| compound | space group | functional | remark | result |
|---|---|---|---|---|
| PtRhTe2I2 | C2/m | r2SCAN+rVV10 | - | cell volume V (24 atoms) 692.2 Å³; volume per atom 28.84 Å³ |
| PtPdNi2Si4 | Pm | MACE-MPA-0 (machine-learned potential) | - | cell volume V 108.3 Å³; number of atoms in the cell 8 |
| Cr3Ge | Pm-3n | DFT-PBEsol | - | unit-cell volume (Z = 2) 92.88 Å³ |
| hexagonal SnWS4 | P-6m2, No. 187 | PBE+D3(BJ) | - | unit cell volume (6 atoms) 117.1 Å³ |
| monoclinic Ag2Te | - | DFT-PBEsol | - | volume of the unit cell 261.8 Å³; number of formula units Z 4 |
| tetragonal Ta4Mo3WN4 | I4mm, No. 107 | PET-OMat-S (machine-learned potential) | - | unit cell volume 301.6 Å³; number of formula units Z 2 |
| InIrO | P4/nmm | DFT (r2SCAN) | - | unit cell volume 92.76 Å³; number of atoms in the cell 6; volume per atom 15.46 Å³ |
| cubic Sr3GeO5 | P-43m, No. 215 | rigid-ion Morse (force field) | - | unit cell volume (9 atoms) 156.3 Å³ |
| monoclinic Co5Ni | P2/m, No. 10 | MEAM (force field) | - | cell volume (Z = 1) 66.16 Å³ |
| B20 MnSi | P213 | DFT-PBEsol | - | unit-cell volume 89.35 Å³; number of atoms in the cell 8 |
| tetragonal PtAuNiGa | P4/nmm, No. 129 | HISS | - | conventional cell volume (8 atoms) 113.1 Å³ |
| trigonal MgGaSbTe | P3m1, No. 156 | r2SCAN+rVV10 | - | unit-cell volume (12 atoms) 370.0 Å³ |
| trigonal CaMn2P2 | P-3m1, No. 164 | r2SCAN+rVV10 | - | conventional cell volume 96.35 Å³; number of formula units Z 1 |
| body-centered tetragonal In | - | SCAN | - | cell volume V (2 atoms) 52.24 Å³; volume per atom 26.12 Å³ |
| bcc Fe | Im-3m, No. 229 | SevenNet-0 (machine-learned potential) | - | volume of the unit cell 23.04 Å³; number of atoms in the cell 2; volume per atom 11.52 Å³ |
| cubic BaB6 | Pm-3m, No. 221 | hybrid DFT (HSE06) | - | unit cell volume 77.07 Å³; number of atoms in the cell 7; volume per atom 11.01 Å³ |
| CsVWO6 | Ima2 | DFT (r2SCAN) | - | unit-cell volume 531.0 Å³; number of atoms in the cell 36 |
| cubic MgMnF6 | Fm-3m, No. 225 | DFT-PBE | - | volume of the unit cell 448.6 Å³; number of formula units Z 4 |
| monoclinic Ca4AgAs | P2/m, No. 10 | r2SCAN+D3(BJ) | - | unit-cell volume (6 atoms) 202.1 Å³ |
| cubic Sr4SeS3 | Pm-3m, No. 221 | r2SCAN+rVV10 | - | conventional cell volume 224.3 Å³; number of formula units Z 1 |
| trigonal U3O8 | P-31m, No. 162 | rVV10+U | - | unit cell volume 156.2 Å³; number of formula units Z 1 |
| orthorhombic Ni6Al5Ge | Cmmm, No. 65 | DFT-PBEsol | - | unit cell volume 282.4 Å³; number of atoms in the cell 24; volume per atom 11.76 Å³ |
| Sc2Hf2O7 | Cc | DFT (r2SCAN) | - | cell volume 514.4 Å³; number of atoms in the cell 44; volume per atom 11.69 Å³ |
| hexagonal LuMgAl | P-62m, No. 189 | DFT (r2SCAN) | - | volume of the unit cell 201.2 Å³; number of formula units Z 3 |
| LiTl5Ag4S10 | I-4 | r2SCAN+rVV10 | - | unit cell volume 1990 Å³; number of atoms in the cell 80 |
| HfNiP | P63/mmc | SCAN | - | cell volume 84.70 Å³; number of formula units Z 2 |
| monoclinic Na2CeNpN4 | P2/m, No. 10 | DFT (r2SCAN) | - | volume of the conventional unit cell 119.8 Å³; number of formula units Z 1 |
| Ac4N2Se3 | C2/m | hybrid DFT (HSE06) | doubtful: it relaxed to a cell whose proportions differ from the given one's by over 8% | unit-cell volume 536.1 Å³; number of atoms in the cell 18 |
| orthorhombic Ca4Ru3IrGa2Si2 | Fmm2, No. 42 | DFT-PBEsol | - | cell volume (Z = 4) 970.3 Å³; volume per atom 20.22 Å³ |
| tetragonal CuAlSnSe4 | I-4, No. 82 | DFT (r2SCAN) | - | conventional cell volume (Z = 2) 351.9 Å³; volume per atom 25.14 Å³ |
| ilmenite FeTiO3 | R-3, No. 148 | BLYP | - | unit cell volume (hexagonal axes, 30 atoms) 325.2 Å³; volume per atom 10.84 Å³ |
| cubic CuAl5Se8 | F-43m, No. 216 | DFT (r2SCAN) | - | unit cell volume 1172 Å³; number of atoms in the cell 56; volume per atom 20.93 Å³ |